First-principles data

Q: What does GFN1-xTB (tight binding) give for PtS (P42/m) (-4.5% uniaxial strain along [110], other dimensions held)?
A: The lowest Γ-point phonon frequency excluding acoustic modes (imaginary reported as negative) is 66.64 1/cm.

Q: What does PBEsol+DMFT at 600 K with a fixed double counting, paramagnetic give for TaMoMn2 (Fm-3m) (double counting: fixed, bands: pbesol, kelvin: 600)?
A: The DMFT spectral gap in the paramagnetic state is 0.0 eV, the DMFT quasiparticle mass enhancement m*/m_b is 1.37, the Sommerfeld parameter γ per f.u. in dynamical mean-field theory (DMFT) is 15.7 mJ/(mol K²), the largest long-lived local moment along one axis in paramagnetic DMFT is 0.46 μB and the highest DMFT-calculated instantaneous local moment along the quantization axis is 1.90 μB.

Task: estimate the r2SCAN meta-GGA result for calcium hexaboride (No. 221).
Answer: density of states at the Fermi level 0.015 per eV per atom

Task: estimate the DFT (PBEsol) result for Fe5CoSi2 (No. 115).
Answer: average DOS within approximately ±0.2 eV of the Fermi level 0.555 states/eV per atom, degree of spin polarisation around E_F 14.84 %, max. atomic spin moment m_s 2.527 μB, MAE per atom (> 0 for easy axis) -0.005 meV/atom, magnetocrystalline anisotropy energy density (positive for an easy axis) -0.074 MJ/m³ and orbital magnetic moment μ_L of the most magnetic species 0.028 μB

Task: estimate the r2SCAN+rVV10 result for La3AlTe6 (No. 36).
Answer: energy separation between the two highest valence bands 0.03 eV

Task: estimate the HSE06 with spin–orbit coupling result for ReNCl4 (I4).
Answer: σ_a/τ (undoped, 900 K) 0.00014 ×10¹⁸ per Ω m s and ratio of c-axis electrical conductivity to relaxation time at 900 K without doping 4.6e-05 ×10¹⁸ per Ω m s

Q: What does r2SCAN meta-GGA give for Hf6In5Sb (No. 65)?
A: The density of states at the Fermi level is 0.51 per eV per atom.

Q: What does r2SCAN with spin–orbit coupling give for MnNi2PdPt (No. 11)?
A: The spin magnetization is 1.08 T.